Simulation summary

| Formula | Symmetry | System | Method | Remark | Result |
|---|---|---|---|---|---|
| orthorhombic Bi2SSe2 | Pnma | - | r2SCAN+rVV10 | - | electron effective mass along [100] 0.24 m_0; electron effective mass along the c axis 0.68 m_0; electron effective mass along the b axis 0.99 m_0 |
| orthorhombic C3H2F3N | P212121 | - | r2SCAN+rVV10 | - | theoretical min. direct gap 6.77 eV |
| cubic CoMgY4 | F-43m | - | r2SCAN meta-GGA | - | formation enthalpy -0.06 eV per atom |
| orthorhombic CoCs2S4V | Fddd | - | r2SCAN+rVV10 | - | magnetization M 0.00 μB per atom |
| cubic perovskite BaNbO3 | Pm-3m | - | RPA on RPBE's orbitals, for r2SCAN+rVV10's lowest face | - | RPA surface energy 1.38 J/m2 |
| cubic Ca2CrNbO6 | Fm-3m | - | r2SCAN meta-GGA | - | Curie-Weiss temperature θCW -277 K |
| La2RhIr3Si4 | P-4m2 | - | r2SCAN meta-GGA | - | Vzz(La) 6.05 ×10²¹ V/m²; quadrupole asymmetry parameter for lanthanum 0.24; magnitude of the La quadrupole coupling constant 30.2 MHz; highest La NQR frequency 6.43 MHz; quadrupole asymmetry parameter for rhodium 0.00 |
| rhombohedral S4SeSi3Y8 | R-3m | - | r2SCAN meta-GGA | - | cell volume per atom 23.2 Å³ per atom |
| Fe3Pt5 | P2/m | Ni substituting for Fe (next to 2 Fe and 10 Pt), 1 in 12 | DFT (PBEsol) | - | unit-cell edge length a 5.380 Å; length of lattice vector b 3.817 Å; c-axis lattice parameter 5.393 Å; mean dopant–neighbour distance over the 12 closest atoms 2.688 Å; atomic volume change ΔΩ/Ω0 -0.232 % |
| orthorhombic CuFeGe2Ni | Pmma | - | r2SCAN meta-GGA | - | average net Bader charge per Fe atom 0.21 e; average net Bader charge per Ni atom -0.17 e; average net Bader charge per Cu atom 0.05 e; average net Bader charge per Ge atom -0.04 e |
| monoclinic GaN5O14 | C2 | (31-2) slab | r2SCAN+rVV10 | may be polar | surface energy σ 0.23 J/m2 |
| α-N2SZr2 | - | - | r2SCAN meta-GGA | - | mass density 5.52 g/cm^3; decomposition energy (negative if stable) 11 meV atom⁻¹; energy of cohesion 6.74 eV per atom |